Calculated properties

At the DFT (PBE) level, hexagonal TiGe (P6_3/mmc) shows a cell volume V of 72.22 Å³ and a number of atoms in the cell of 4.

At the DFT (PBE) level, tetragonal Mo3Ni2Si10 (I4/mmm) shows a cell volume V (Z = 2) of 439.9 Å³.

At the DFT (r2SCAN) level, orthorhombic BaLa5Ga3 (Pnma) shows a unit cell volume (Z = 4) of 1200 Å³ and a volume per atom of 33.33 Å³.

At the DFT (r2SCAN) level, cubic NdCu4Ag (F-43m) shows a volume of the conventional unit cell of 370.8 Å³, a number of atoms in the cell of 24 and a volume per atom of 15.45 Å³.

At the GFN1-xTB (tight binding) level, tetragonal Nb8Re (I4/mmm) shows a volume of the unit cell (18 atoms) of 332.2 Å³.

At the DFT (PBEsol) level, BaCuZn2 (R-3m) shows a unit cell volume (hexagonal axes, Z = 3) of 271.4 Å³ and a volume per atom of 22.61 Å³.

According to r2SCAN+D4, monoclinic ThTeClF (P2_1/m) has a unit cell volume (8 atoms) of 194.2 Å³.

At the MACE-MPA-0+D3(BJ) (machine-learned potential) level, triclinic P8TeSe11 (P1) shows a conventional cell volume of 507.3 Å³ and a number of formula units Z of 1.

According to SevenNet-0 (machine-learned potential), orthorhombic MgCO3 (Pnma) has a unit cell volume (Z = 4) of 200.0 Å³.

At the r2SCAN+D3(BJ)-ATM level, cubic Al3InAs4 (P-43m) shows a unit-cell volume of 191.0 Å³, a number of formula units Z of 1 and a volume per atom of 23.87 Å³.

At the r2SCAN+U level, cubic Li3CuF6 (Ia-3) shows a unit cell volume of 790.4 Å³ and a number of atoms in the cell of 80.

At the DFT (PBEsol) level, monoclinic NaSr2AcTe3Se (Pm) shows a unit cell volume (Z = 1) of 272.9 Å³ and a volume per atom of 34.12 Å³.